According to rev-vdW-DF2, W₂VSe₆ (C2/m) has a formation energy per atom of -0.50 eV per atom.
At the DFT (LDA) level, Ta₂NbN₃ (Cm) (remark: doubtful: it includes the strain energy of another functional's geometry) shows a formation energy per atom of -1.57 eV per atom.
According to r²SCAN+rVV10, GaPH₄Cl₄ (I4₁/a) has a formation energy per atom of -0.78 eV per atom.
According to TM, BaAl2Si2 (I4/mmm) has a formation energy per atom of -0.34 eV per atom.
According to DFT-r2SCAN, Fe₅Sn (P3̄m1) has a formation energy per atom of 0.05 eV per atom.
According to r²SCAN+rVV10, HfSnMoTe₆ (P3) has a formation energy per atom of -0.46 eV per atom.
At the DFT-r2SCAN level, MoMnFe₄ (F4̄3m) shows a formation energy per atom of 0.08 eV per atom.
According to PET-OMat-S+D3(BJ) (machine-learned potential), Be4ZnS5 (I-4m2) has a formation energy per atom of -1.08 eV per atom.
According to r²SCANh, ZrMoO5 (Pnma) has a formation energy per atom of -2.70 eV per atom.
At the OFR2 level, Ti₃PO₂ (P3̄m1) shows a formation energy per atom of -1.89 eV per atom.
According to r²SCAN+rVV10, orthorhombic silicon diphosphide (Pbam) has a formation energy per atom of -0.15 eV per atom.
At the DFT-PBEsol level, LaHf₂NbO₈ (I4̄) shows a formation energy per atom of -3.29 eV per atom.